Crystal, Theory, Remark, Result
(HfO2)0.5(ZrO2)0.31(SiO2)0.19 glass, r2SCAN+rVV10, a learned potential made the glass; this method failed its lab check; its conductivities tend to be low, Allen-Feldman thermal conductivity (100 K) 0.385 W/(m K); Allen-Feldman thermal conductivity (150 K) 0.541 W/(m K); Allen-Feldman thermal conductivity (200 K) 0.658 W/(m K); Allen-Feldman thermal conductivity (250 K) 0.743 W/(m K); Allen-Feldman thermal conductivity (400 K) 0.881 W/(m K); Allen-Feldman thermal conductivity (500 K) 0.925 W/(m K)
(Al2O3)0.379(GeO2)0.552(SiO2)0.069 glass, r2SCAN+rVV10, a learned potential made the glass; this method failed its lab check; its conductivities tend to be low, Allen-Feldman thermal conductivity (600 K) 1.19 W/(m K)
amorphous Si51Ta31Hf18 oxide, r2SCAN+rVV10, a learned potential made the glass; this method failed its lab check; its conductivities tend to be low, Allen-Feldman thermal conductivity (600 K) 0.694 W/(m K)
"B71N29 glass (at.%, 2.458 g/cm3)", r2SCAN+rVV10, a learned potential made the glass; this method failed its lab check; its conductivities tend to be low, Allen-Feldman thermal conductivity (600 K) 2.42 W/(m K)
(La2O3)0.722(Ta2O5)0.13(ZrO2)0.148 glass, r2SCAN+rVV10, a learned potential made the glass; this method failed its lab check; its conductivities tend to be low, Allen-Feldman thermal conductivity (100 K) 0.408 W/(m K); Allen-Feldman thermal conductivity (150 K) 0.535 W/(m K); Allen-Feldman thermal conductivity (200 K) 0.619 W/(m K); Allen-Feldman thermal conductivity (250 K) 0.675 W/(m K); Allen-Feldman thermal conductivity (400 K) 0.757 W/(m K); Allen-Feldman thermal conductivity (500 K) 0.781 W/(m K)
Si0.7Ca0.24Al0.06O0.413N0.878 glass, r2SCAN+rVV10, a learned potential made the glass; this method failed its lab check; its conductivities tend to be low, Allen-Feldman thermal conductivity (100 K) 0.430 W/(m K); Allen-Feldman thermal conductivity (150 K) 0.648 W/(m K); Allen-Feldman thermal conductivity (200 K) 0.808 W/(m K); Allen-Feldman thermal conductivity (250 K) 0.926 W/(m K); Allen-Feldman thermal conductivity (400 K) 1.13 W/(m K); Allen-Feldman thermal conductivity (500 K) 1.20 W/(m K)
C57H43 glass (2.481 g/cm3), r2SCAN+rVV10, a learned potential made the glass; the glass is under strong stress; this method failed its lab check; its conductivities tend to be low, Allen-Feldman thermal conductivity (600 K) 2.42 W/(m K)
amorphous C89H11 at 3.221 g/cm³, r2SCAN+rVV10, a learned potential made the glass; the glass is under strong stress; this method failed its lab check; its conductivities tend to be low, Allen-Feldman thermal conductivity (600 K) 3.80 W/(m K)
amorphous Ta84Al16 oxide, r2SCAN+rVV10, a learned potential made the glass; this method failed its lab check; its conductivities tend to be low, Allen-Feldman thermal conductivity (600 K) 0.782 W/(m K)
Si18Te82 glass (at.%), r2SCAN+rVV10, a learned potential made the glass; this method failed its lab check; its conductivities tend to be low, Allen-Feldman thermal conductivity (600 K) 0.126 W/(m K)
(SiO2)0.557(MgO)0.412(B2O3)0.031 glass, r2SCAN+rVV10, a learned potential made the glass; this method failed its lab check; its conductivities tend to be low, Allen-Feldman thermal conductivity (100 K) 0.469 W/(m K); Allen-Feldman thermal conductivity (150 K) 0.669 W/(m K); Allen-Feldman thermal conductivity (200 K) 0.806 W/(m K); Allen-Feldman thermal conductivity (250 K) 0.900 W/(m K); Allen-Feldman thermal conductivity (400 K) 1.06 W/(m K); Allen-Feldman thermal conductivity (500 K) 1.11 W/(m K)
amorphous Al56Si26Hf18 oxynitride with 50% N, r2SCAN+rVV10, a learned potential made the glass; this method failed its lab check; its conductivities tend to be low, Allen-Feldman thermal conductivity (600 K) 1.24 W/(m K)
(HfO2)0.742(Nb2O5)0.145(Al2O3)0.113 glass, r2SCAN+rVV10, a learned potential made the glass; this method failed its lab check; its conductivities tend to be low, Allen-Feldman thermal conductivity (100 K) 0.388 W/(m K); Allen-Feldman thermal conductivity (150 K) 0.554 W/(m K); Allen-Feldman thermal conductivity (200 K) 0.684 W/(m K); Allen-Feldman thermal conductivity (250 K) 0.781 W/(m K); Allen-Feldman thermal conductivity (400 K) 0.944 W/(m K); Allen-Feldman thermal conductivity (500 K) 0.997 W/(m K)
"amorphous Si–Y–O–N (27.8 at.% Si, 11.4 at.% Y, 37.1 at.% O and 23.7 at.% N)", r2SCAN+rVV10, a learned potential made the glass; this method failed its lab check; its conductivities tend to be low, Allen-Feldman thermal conductivity (100 K) 0.384 W/(m K); Allen-Feldman thermal conductivity (150 K) 0.549 W/(m K); Allen-Feldman thermal conductivity (200 K) 0.671 W/(m K); Allen-Feldman thermal conductivity (250 K) 0.761 W/(m K); Allen-Feldman thermal conductivity (400 K) 0.921 W/(m K); Allen-Feldman thermal conductivity (500 K) 0.978 W/(m K)
(In2O3)0.6(Ga2O3)0.218(SnO2)0.182 glass, r2SCAN+rVV10, a learned potential made the glass; this method failed its lab check; its conductivities tend to be low, Allen-Feldman thermal conductivity (600 K) 0.918 W/(m K)
(ZrO2)0.824(La2O3)0.176 glass, r2SCAN+rVV10, a learned potential made the glass; this method failed its lab check; its conductivities tend to be low, Allen-Feldman thermal conductivity (600 K) 1.01 W/(m K)
"amorphous Ti–Y–Zr–O (13.8 at.% Ti, 12.4 at.% Y, 9.2 at.% Zr and 64.6 at.% O)", r2SCAN+rVV10, a learned potential made the glass; this method failed its lab check; its conductivities tend to be low, Allen-Feldman thermal conductivity (100 K) 0.488 W/(m K); Allen-Feldman thermal conductivity (150 K) 0.690 W/(m K); Allen-Feldman thermal conductivity (200 K) 0.834 W/(m K); Allen-Feldman thermal conductivity (250 K) 0.936 W/(m K); Allen-Feldman thermal conductivity (400 K) 1.10 W/(m K); Allen-Feldman thermal conductivity (500 K) 1.15 W/(m K)
amorphous Al57Zn37Si6 oxide, r2SCAN+rVV10, a learned potential made the glass; this method failed its lab check; its conductivities tend to be low, Allen-Feldman thermal conductivity (600 K) 1.17 W/(m K)
Ga5Sb57Se38 glass (at.%), r2SCAN+rVV10, a learned potential made the glass; this method failed its lab check; its conductivities tend to be low, Allen-Feldman thermal conductivity (100 K) 0.146 W/(m K); Allen-Feldman thermal conductivity (150 K) 0.153 W/(m K); Allen-Feldman thermal conductivity (200 K) 0.156 W/(m K); Allen-Feldman thermal conductivity (250 K) 0.157 W/(m K); Allen-Feldman thermal conductivity (400 K) 0.159 W/(m K); Allen-Feldman thermal conductivity (500 K) 0.159 W/(m K)
Si54N25H21 glass (2.555 g/cm3), r2SCAN+rVV10, a learned potential made the glass; this method failed its lab check; its conductivities tend to be low, Allen-Feldman thermal conductivity (600 K) 0.922 W/(m K)
(ZnO)0.77(GeO2)0.13(WO3)0.1 glass, r2SCAN+rVV10, a learned potential made the glass; this method failed its lab check; its conductivities tend to be low, Allen-Feldman thermal conductivity (600 K) 0.752 W/(m K)
Si0.75Al0.25O0.768N0.738 glass, r2SCAN+rVV10, a learned potential made the glass; this method failed its lab check; its conductivities tend to be low, Allen-Feldman thermal conductivity (600 K) 1.50 W/(m K)
Ge27S73 glass (at.%), r2SCAN+rVV10, a learned potential made the glass; this method failed its lab check; its conductivities tend to be low, Allen-Feldman thermal conductivity (100 K) 0.140 W/(m K); Allen-Feldman thermal conductivity (150 K) 0.158 W/(m K); Allen-Feldman thermal conductivity (200 K) 0.168 W/(m K); Allen-Feldman thermal conductivity (250 K) 0.174 W/(m K); Allen-Feldman thermal conductivity (400 K) 0.182 W/(m K); Allen-Feldman thermal conductivity (500 K) 0.184 W/(m K)
Al0.83Hf0.17O0.744N0.561 glass, r2SCAN+rVV10, a learned potential made the glass; this method failed its lab check; its conductivities tend to be low, Allen-Feldman thermal conductivity (600 K) 1.37 W/(m K)